compound & space group & theory & result \\
\hline
SiH3Te & P-1 & r2SCAN+rVV10 & effective mass of electrons 0.09 m_e \\
tetragonal KRh$_2$SbP & I4mm & DFT (r2SCAN) & resistivity–mean free path product along the worst axis 252 ×10⁻¹⁶ Ω m² \\
tetragonal SnB$_2$Se$_4$ & I422 & DFT (r2SCAN) & average volume per atom 22 A^3/atom \\
rhombohedral calcium palladium arsenide (Ca$_2$Pd$_6$As) & R-3m & DFT (r2SCAN) & C11 154 GPa; C12 79.1 GPa; C13 106 GPa; C33 157 GPa; C44 36.3 GPa; C14 -4.0 GPa \\